First-principles data

compound	symmetry	method	remark	result
AgAlSnS₄	C2	PET-OMAD-S (machine-learned potential)	-	conventional cell volume (42 atoms) 966.7 Å³
MnZn13	C2/m	GGA-PBEsol	-	volume of the conventional unit cell (Z = 2) 392.5 Å³
SrLaAu₁₀	Pmmm	r2SCAN meta-GGA	-	volume of the unit cell 254.2 Å³; number of formula units Z 1; volume per atom 21.18 Å³
TiCr₂H₄	I4/mmm	r2SCAN meta-GGA	-	volume of the unit cell 110.9 Å³; number of formula units Z 2
scacchite (MnCl₂)	R3̄m	r2SCAN+U+rVV10	-	cell volume V (hexagonal axes) 205.7 Å³; number of atoms in the cell 9; volume per atom 22.86 Å³
BaIr₂Sb₂	I4/mmm	rVV10	-	cell volume V 259.2 Å³; number of formula units Z 2
SrMn2Bi2	P-3m1	r2SCAN meta-GGA	-	cell volume 150.6 Å³; number of atoms in the cell 5
SbGa3Se4Te2	Cm	PET-OMAD-S+D3(BJ) (machine-learned potential)	-	volume of the conventional unit cell (20 atoms) 520.2 Å³
Co2AuCuN	P4/mmm	r2SCAN meta-GGA	not the ground state	conventional cell volume 57.92 Å³; number of atoms in the cell 5
CaSnSe₂	P4/mmm	r2SCANh	-	cell volume (4 atoms) 107.1 Å³; volume per atom 26.77 Å³
Bi(IO₃)₂Cl	P3̄	vdW-DF3-opt2	-	volume of the unit cell 190.5 Å³; number of formula units Z 1; volume per atom 19.05 Å³
AgIn₄Bi	C2/m	r2SCAN meta-GGA	-	unit cell volume 635.0 Å³; number of atoms in the cell 24